Simulation summary

At the r²SCAN level, orthorhombic La$_{2}$FeMo$_{3}$C$_{4}$ [C222] shows a unit cell volume (20 atoms) of 294.7 Å³.